| Crystal | Symmetry | Method | Remark | Result |
|---|---|---|---|---|
| Cr₂Pt₃ | No. 139 | DFT (PBEsol) | doubtful; another spin order may be lower | total magnetic moment 0.75 μB/formula unit |
| Na2Sr3(O2)4 | C2/c | HSE06 hybrid DFT | - | magnetic moment per formula unit 0.00 μB |